Computed values

Crystal	Symmetry	System	Functional	Computed absorber energy bandgap (E$_g$) in the photodiode [eV]
InGeAsS	P3m1, No. 156	wavelength: 580, thickness: 500, diameter: 5, bias: 0, gap: HSE06, bands: semilocal	HSE06, with r2SCAN's spin-orbit correction	1.12
magnesium orthotellurate	R$\bar{3}$, No. 148	-	HSE06, with r2SCAN's spin-orbit correction	5.11
CdGeTeO6	P312	-	HSE06, with r2SCAN's spin-orbit correction	3.77
sodium metaborate	R$\bar{3}$c, No. 167	-	HSE06, without spin-orbit coupling	6.04